Computed values

## Sc3BBi (Cmmm)
DFT-r2SCAN results
net spin moment (with spin-orbit coupling): 0.57 μB per formula unit

## Pb3PuO6 (R-3)
r2SCAN+U results
net spin moment (with spin-orbit coupling): 1.91 μB per formula unit